{"compound": "IrSrSi3", "space_group": "#107", "method": "DFT (r2SCAN)", "unit cell volume (10 atoms) [Å³]": 182.3}
{"compound": "C12H12S4", "space_group": "#14", "method": "r²SCAN+D3(BJ)-ATM", "unit cell volume [Å³]": 1138, "number of atoms in the cell": 112}
{"compound": "PtSnNbS6", "space_group": "#156", "method": "rev-vdW-DF2", "unit-cell volume [Å³]": 182.7, "number of formula units Z": 1}
{"compound": "LiBC5", "space_group": "#38", "method": "DFT (PBE)", "unit cell volume [Å³]": 130.1, "number of formula units Z": 2}
{"compound": "Bi2Te3", "space_group": "P63mc", "method": "r²SCAN+D4", "cell volume V [Å³]": 356.2, "number of atoms in the cell": 10}
{"compound": "Ca3SrO4", "space_group": "#215", "method": "rigid-ion Morse (force field)", "unit cell volume [Å³]": 156.7, "number of formula units Z": 1}
{"compound": "BaSrIn4P4", "space_group": "P2/m", "method": "PET-MAD-S 1.6 (machine-learned potential)", "conventional cell volume [Å³]": 273.0, "number of atoms in the cell": 10}
{"compound": "Zr2TiHfO8", "space_group": "#2", "method": "PET-OMat-S+D3(BJ) (machine-learned potential)", "unit-cell volume (12 atoms) [Å³]": 146.1, "volume per atom [Å³]": 12.18}
{"compound": "OsFrF6", "space_group": "#166", "method": "DFT (r2SCAN)", "cell volume V (hexagonal axes, Z = 3) [Å³]": 471.4}
{"compound": "NiPbLi2O4", "space_group": "#91", "method": "r²SCAN+U", "volume of the unit cell (32 atoms) [Å³]": 329.3}
{"compound": "LaCo", "space_group": "R-3m", "method": "r²SCAN+rVV10", "cell volume (hexagonal axes, Z = 6) [Å³]": 302.3}
{"compound": "InTi2B2", "space_group": "#65", "method": "AM05", "cell volume V [Å³]": 122.8, "number of formula units Z": 2, "volume per atom [Å³]": 12.28}